Calculations on Pt$_2$Sc$_5$Sb [I4/mcm, No. 140] with r²SCAN yield an energy above hull of 24 meV/atom, a cohesive energy of 5.30 eV/atom, a states at Fermi level of 0.65 per eV per atom, an unenhanced Sommerfeld coefficient of 12.16 mJ/(mol K²), a density of 7.25 g/cm³ and a formation energy with spin-orbit coupling of -1.044 eV/atom.
With r²SCAN, we obtain for CuNiTi [Pnma, No. 62] an energy above hull of 0.0 meV/atom, a cohesive energy of 4.72 eV/atom, a states at Fermi level of 0.40 per eV per atom, an unenhanced Sommerfeld coefficient of 2.82 mJ/(mol K²) and a density of 7.46 g/cm³.
With r²SCAN, we obtain for AlBa$_2$H$_7$ [C2/c, No. 15] an isochoric heat capacity (50 K) of 34 J/(mol K), an isochoric heat capacity (100 K) of 57 J/(mol K), an isochoric heat capacity (200 K) of 87 J/(mol K), an isochoric heat capacity (298 K) of 119 J/(mol K), an isochoric heat capacity (600 K) of 189 J/(mol K) and an isochoric heat capacity (1000 K) of 223 J/(mol K).
With r²SCAN, we obtain for CoTe [P63/mmc] an energy above hull of 86 meV/atom, a cohesive energy of 3.54 eV/atom, a states at Fermi level of 0.31 per eV per atom, an unenhanced Sommerfeld coefficient of 1.46 mJ/(mol K²), a density of 8.30 g/cm³ and a formation energy with spin-orbit coupling of -0.032 eV/atom. In experiments on CoTe (P63/mmc), the density is 8.77 g/cm³ (B8) and the formation enthalpy is -38 kJ/mol (298 K).
Calculations on Am$_5$LaN$_6$ [C2/m, No. 12] with r²SCAN yield an energy above hull of 15 meV/atom, a cohesive energy of 5.00 eV/atom, a states at Fermi level of 0.79 per eV per atom, an unenhanced Sommerfeld coefficient of 22.2 mJ/(mol K²), a density of 12.38 g/cm³ and a formation energy with spin-orbit coupling of -1.416 eV/atom.
Calculations on a (0001) film of CoRh$_2$ (approximately 13 Å thick, {111} in cubic notation, with ruthenium replacing the outermost rhodium) with PBEsol+DMFT yield an electronic heat capacity coefficient γ of 24.378 mJ/(mol K²).
Calculations on Mo3Cu [Pm-3n] with PBEsol+DMFT yield an electronic heat capacity coefficient γ of 7.480 mJ/(mol K²).
With r2SCAN+rVV10, we obtain for Cd$_2$HgTe$_3$ [Cmc2$_1$, No. 36] a vibrational entropy (50 K) of 75.0 J/(mol K), a vibrational entropy (100 K) of 148.8 J/(mol K), a vibrational entropy (200 K) of 242.4 J/(mol K), a vibrational entropy (298 K) of 300.0 J/(mol K), a vibrational entropy (600 K) of 403.8 J/(mol K) and a vibrational entropy (1000 K) of 480.0 J/(mol K).
Calculations on Ba3CaIrO6 [R-3c] with r²SCAN yield a vibrational entropy (50 K) of 25 J/(mol K), a vibrational entropy (100 K) of 85 J/(mol K), a vibrational entropy (200 K) of 196 J/(mol K), a vibrational entropy (298 K) of 283 J/(mol K), a vibrational entropy (600 K) of 459 J/(mol K) and a vibrational entropy (1000 K) of 595 J/(mol K).
With r²SCAN, we obtain for Zn$_2$Pt$_5$Hf [I4/mmm, No. 139] an energy above hull of 32 meV/atom, a cohesive energy of 5.57 eV/atom, a states at Fermi level of 0.34 per eV per atom, an unenhanced Sommerfeld coefficient of 6.40 mJ/(mol K²), a density of 17.59 g/cm³ and a formation energy with spin-orbit coupling of -0.829 eV/atom.
With r²SCAN, we obtain for La2Fe5Co12 [R-3m] an energy above hull of 126 meV/atom, a cohesive energy of 4.63 eV/atom, a states at Fermi level of 0.81 per eV per atom, an unenhanced Sommerfeld coefficient of 36.1 mJ/(mol K²) and a density of 8.16 g/cm³.
With PBEsol+DMFT, we obtain for NiCo$_4$Ir [C2, No. 5] an electronic heat capacity coefficient γ of 61.44 mJ/(mol K²).
Calculations on W$_2$YGdSi$_2$C [Cm, No. 8] with r²SCAN yield an energy above hull of 0.0 meV/atom, a cohesive energy of 6.44 eV/atom, a states at Fermi level of 0.25 per eV per atom, an unenhanced Sommerfeld coefficient of 4.20 mJ/(mol K²), a density of 9.13 g/cm³ and a formation energy with spin-orbit coupling of -0.577 eV/atom.
Calculations on Cd$_3$PrP$_3$ [P6$_3$/mmc, No. 194] with r²SCAN yield a vibrational entropy (50 K) of 44.8 J/(mol K), a vibrational entropy (100 K) of 107.1 J/(mol K), a vibrational entropy (200 K) of 200.2 J/(mol K), a vibrational entropy (298 K) of 263.2 J/(mol K), a vibrational entropy (600 K) of 380.8 J/(mol K) and a vibrational entropy (1000 K) of 469.7 J/(mol K).
With r2SCAN+rVV10, we obtain for Bi$_2$SnTe [P4/nmm, No. 129] an energy above hull of 44 meV/atom, a cohesive energy of 2.86 eV/atom, a states at Fermi level of 0.14 per eV per atom, an unenhanced Sommerfeld coefficient of 1.32 mJ/(mol K²), a density of 8.31 g/cm³ and a formation energy with spin-orbit coupling of -0.085 eV/atom.
Calculations on pyrochlore neodymium ruthenate (Nd2Ru2O7) with r²SCAN yield an isochoric heat capacity (50 K) of 34 J/(mol K), an isochoric heat capacity (100 K) of 87 J/(mol K), an isochoric heat capacity (200 K) of 173 J/(mol K), an isochoric heat capacity (298 K) of 216 J/(mol K), an isochoric heat capacity (600 K) of 257 J/(mol K) and an isochoric heat capacity (1000 K) of 268 J/(mol K).
Calculations on DyTi2Ga4 [I4/mmm] with PBEsol+DMFT at 600 K with a fixed double counting (remark: 4f levels left out) yield a magnetic ions' share of the states at the poorer edge of the gap by DMFT, taken as 0 if there is no gap or a wide band sets it of 0.00 % and an electronic heat capacity coefficient by DMFT of 20.58 mJ/(mol K²).
Calculations on CoCu5 [P4/mmm] (+2.25% uniaxial strain along [001], other dimensions held) with PBEsol+DMFT yield an electronic heat capacity coefficient γ of 39.816 mJ/(mol K²).
With r²SCAN, we obtain for NiNbB$_3$ [Cmcm, No. 63] an energy above hull of 41 meV/atom, a cohesive energy of 6.47 eV/atom, a states at Fermi level of 0.45 per eV per atom, an unenhanced Sommerfeld coefficient of 5.25 mJ/(mol K²) and a density of 6.93 g/cm³.
Calculations on Rb2AgNbSe4 [Fddd] with r2SCAN+rVV10 yield a vibrational entropy (50 K) of 78.4 J/(mol K), a vibrational entropy (100 K) of 168.0 J/(mol K), a vibrational entropy (200 K) of 285.6 J/(mol K), a vibrational entropy (298 K) of 360.0 J/(mol K), a vibrational entropy (600 K) of 496.8 J/(mol K) and a vibrational entropy (1000 K) of 597.6 J/(mol K).
With PBEsol+DMFT, we obtain for NbSr$_2$O$_4$ [I4/mmm, No. 139] an electronic heat capacity coefficient γ of 12.495 mJ/(mol K²).
With r2SCAN+rVV10, we obtain for CaBi [P63/mmc] an energy above hull of 1 meV/atom, a cohesive energy of 3.32 eV/atom, a states at Fermi level of 0.25 per eV per atom, an unenhanced Sommerfeld coefficient of 1.20 mJ/(mol K²), a density of 6.04 g/cm³ and a formation energy with spin-orbit coupling of -0.926 eV/atom.
Calculations on AlNiCo$_3$Si$_3$ [Pm, No. 6] with r2SCAN+DMFT at 600 K with a fixed double counting yield a magnetic ions' share of the states at the poorer edge of the gap by DMFT, taken as 0 if there is no gap or a wide band sets it of 0.00 % and an electronic heat capacity coefficient by DMFT of 19.2 mJ/(mol K²).
With r2SCAN, harmonic, at constant volume, we obtain for CaBe2N2 [P4/mbm] a harmonic heat capacity at 298 K by r2SCAN of 76.0 J/(mol K).